Computed values

PET-OMat-S (machine-learned potential) gives Ti6W5Ru (Immm) a unit cell volume of 379.3 Å³ and a number of atoms in the cell of 24.

r²SCAN gives CaSc3Rh4 (R-3m) a unit cell volume (hexagonal axes) of 411.6 Å³, a number of atoms in the cell of 24 and a volume per atom of 17.15 Å³.

HSE06+D3 gives Bi3 Sb1 Te6 (C2/m) a unit cell volume (Z = 4) of 1277 Å³.

r²SCAN+SOC predicts that Ge2 In1 La6 (P-62m) has a unit cell volume (Z = 1) of 278.7 Å³.

GGA-PBE predicts that BaFeO4 (I41/amd) has a unit cell volume of 432.5 Å³ and a number of atoms in the cell of 24.

r²SCAN+U predicts that Fe1 O8 P2 Zn2 (P-3) has a unit cell volume (Z = 1) of 157.3 Å³.

GGA-PBEsol gives ZrHfTiO (Immm) a unit cell volume (Z = 4) of 250.3 Å³.

GGA-PBE predicts that ordered Ge<sub>0.5</sub>Si<sub>0.5</sub>O<sub>2</sub> (P6<sub>3</sub>mc) has a unit cell volume of 230.4 Å³ and a number of atoms in the cell of 12.

r²SCAN+rVV10 predicts that C<sub>8</sub>H<sub>12</sub>O<sub>2</sub>S (P2<sub>1</sub>) has a unit cell volume of 398.8 Å³ and a number of formula units Z of 2.

PET-OMAD-S (machine-learned potential) gives Pb2 S1 Te3 Zn2 (Pm) a unit cell volume of 232.6 Å³ and a number of formula units Z of 1.

GGA-PBEsol gives Ta7 Ti3 (P2/m) a unit cell volume of 173.8 Å³ and a number of atoms in the cell of 10.

r²SCAN predicts that Ge2 Na2 S6 Zn1 (Cc) has a unit cell volume (Z = 4) of 1030 Å³.

HSE predicts that BaO3 (Aea2) has a unit cell volume of 271.9 Å³ and a number of atoms in the cell of 16.

PET-MAD-S 1.6 (machine-learned potential) predicts that ZnLi (Pm-3m) has a unit cell volume of 28.61 Å³ and a number of atoms in the cell of 2.

PBE+D3 predicts that wurtzite ZnSe (P63mc) has a unit cell volume (4 atoms) of 90.61 Å³.

r²SCAN gives post-titanite CaGe<sub>2</sub>O<sub>5</sub> a unit cell volume of 347.2 Å³, a number of atoms in the cell of 32 and a volume per atom of 10.85 Å³.